Computed values

At the DFT-r2SCAN level, Nb₆MoCr (space group I4/mmm) shows an ε_2^inter(0.5 eV) of 135, an ε_2^inter(0.75 eV) of 53, an ε_2^inter(1 eV) of 33, an ε_2^inter(1.25 eV) of 28, an ε_2^inter(1.5 eV) of 25 and an ε_2^inter(2 eV) of 25.
At the DFT-r2SCAN level, Au5Zn4In (space group P4/mmm) shows an ε_2^inter(3 eV) of 6.0 and an ε_2^inter(5 eV) of 3.2.
At the DFT-r2SCAN level, La₃PdAl₃Ge₂ (space group P6̄2m) shows an ε_2^inter(3 eV) of 16 and an ε_2^inter(5 eV) of 8.3.
According to DFT-r2SCAN, SrMg₂Cu₂Sn₂ (space group R3̄m) has an ε_2^inter(3 eV) of 24 and an ε_2^inter(5 eV) of 5.8.
According to DFT-r2SCAN, V₂MoCr₃ (space group Cmmm) has an ε_2^inter(0.5 eV) of 39, an ε_2^inter(0.75 eV) of 21, an ε_2^inter(1 eV) of 22, an ε_2^inter(1.25 eV) of 16, an ε_2^inter(1.5 eV) of 17 and an ε_2^inter(2 eV) of 32.
At the DFT-r2SCAN level, PdPt2Al2 (space group P4/mbm) shows an ε_2^inter(0.5 eV) of 71, an ε_2^inter(0.75 eV) of 41, an ε_2^inter(1 eV) of 24, an ε_2^inter(1.25 eV) of 20, an ε_2^inter(1.5 eV) of 18 and an ε_2^inter(2 eV) of 17.
According to DFT-r2SCAN, Mn₂Ni₃Ga (space group P3̄m1) has an ε_2^inter(3 eV) of 11 and an ε_2^inter(5 eV) of 7.4.
At the DFT-r2SCAN level, Mg₂Zr₃NiIr₂Al (space group Amm2) shows an ε_2^inter(3 eV) of 13 and an ε_2^inter(5 eV) of 7.8.
At the DFT-r2SCAN level, ScTa₃Ru₄ (space group Pmmm) shows an ε_2^inter(3 eV) of 25 and an ε_2^inter(5 eV) of 16.
At the DFT-r2SCAN level, Ni₉AlSi₂ (space group P4/mmm) shows an ε_2^inter(3 eV) of 8.8 and an ε_2^inter(5 eV) of 8.0.
At the DFT-r2SCAN level, In₅Te (space group Cmmm) shows an ε_2^inter(0.5 eV) of 125, an ε_2^inter(0.75 eV) of 95, an ε_2^inter(1 eV) of 70, an ε_2^inter(1.25 eV) of 49, an ε_2^inter(1.5 eV) of 36 and an ε_2^inter(2 eV) of 21.
According to DFT-r2SCAN, zirconium monogermanide (space group Fm3̄m) has an ε_2^inter(3 eV) of 14 and an ε_2^inter(5 eV) of 9.1.
At the DFT-r2SCAN level, Tb₃Os (space group Pnma) shows an ε_2^inter(0.5 eV) of 68, an ε_2^inter(0.75 eV) of 49, an ε_2^inter(1 eV) of 40, an ε_2^inter(1.25 eV) of 26, an ε_2^inter(1.5 eV) of 20 and an ε_2^inter(2 eV) of 21.
At the DFT-r2SCAN level, Sr2Pd3Ga4Sn (space group P-4m2) shows an ε_2^inter(0.5 eV) of 74, an ε_2^inter(0.75 eV) of 59, an ε_2^inter(1 eV) of 37, an ε_2^inter(1.25 eV) of 22, an ε_2^inter(1.5 eV) of 18 and an ε_2^inter(2 eV) of 15.
At the DFT-r2SCAN level, Mo₆RuGa (space group Pm3̄) shows an ε_2^inter(0.5 eV) of 112, an ε_2^inter(0.75 eV) of 59, an ε_2^inter(1 eV) of 71, an ε_2^inter(1.25 eV) of 52, an ε_2^inter(1.5 eV) of 46 and an ε_2^inter(2 eV) of 45.
According to DFT-r2SCAN, Ca6Mg5Ag (space group Cmmm) has an ε_2^inter(0.5 eV) of 27, an ε_2^inter(0.75 eV) of 7.7, an ε_2^inter(1 eV) of 5.5, an ε_2^inter(1.25 eV) of 10, an ε_2^inter(1.5 eV) of 8.0 and an ε_2^inter(2 eV) of 7.4.